Computed values

When melt-quenched amorphous BC (atomic ratio B:C = 55:45, 1.719 g/cm3) is calculated with r2SCAN+rVV10 (remark: a learned potential made the glass), the vibrational entropy S$_{vib}$ at 300 K is 0.951 k_B per atom and the energy of zero-point motion is 131 meV atom⁻¹.
We ran r2SCAN+rVV10 on melt-quenched amorphous Zn$_{35.8}$Ga$_{11.3}$O$_{52.8}$ (remark: a learned potential made the glass) and found that its vibrational entropy S$_{vib}$ at 300 K is 2.73 k_B per atom and its energy of zero-point motion is 61.0 meV atom⁻¹.
When melt-quenched amorphous Si$_{17.5}$B$_{14}$P$_{3.5}$O$_{64.9}$ is calculated with r2SCAN+rVV10 (remark: a learned potential made the glass), the vibrational entropy S$_{vib}$ at 300 K is 1.67 k_B per atom and the energy of zero-point motion is 114 meV atom⁻¹.
When melt-quenched amorphous Si–Ca–O–N (27.5 at.% Si, 16.1 at.% Ca, 27.1 at.% O and 29.3 at.% N) is calculated with r2SCAN+rVV10 (remark: a learned potential made the glass), the vibrational entropy S$_{vib}$ at 300 K is 1.77 k_B per atom and the energy of zero-point motion is 92.9 meV atom⁻¹.
When melt-quenched amorphous Zn$_{21.7}$In$_{17.4}$Sn$_{4.3}$O$_{56.5}$ is calculated with r2SCAN+rVV10 (remark: a learned potential made the glass), the vibrational entropy S$_{vib}$ at 300 K is 2.75 k_B per atom and the energy of zero-point motion is 59.4 meV atom⁻¹.
When melt-quenched amorphous AsTeSe (atomic ratio As:Te:Se = 50:42:8) is calculated with r2SCAN+rVV10 (remark: a learned potential made the glass), the vibrational entropy S$_{vib}$ at 300 K is 5.40 k_B per atom and the energy of zero-point motion is 22.6 meV atom⁻¹.
We ran r2SCAN+rVV10 on melt-quenched amorphous Sn$_{14.3}$Si$_{8.2}$Zr$_{6.8}$In$_{4.8}$O$_{65.9}$ (remark: a learned potential made the glass) and found that its vibrational entropy S$_{vib}$ at 300 K is 2.21 k_B per atom and its energy of zero-point motion is 76.4 meV atom⁻¹.
When melt-quenched amorphous GeTe (atomic ratio Ge:Te = 33:67) is calculated with r2SCAN+rVV10 (remark: a learned potential made the glass), the vibrational entropy S$_{vib}$ at 300 K is 5.66 k_B per atom and the energy of zero-point motion is 20.2 meV atom⁻¹.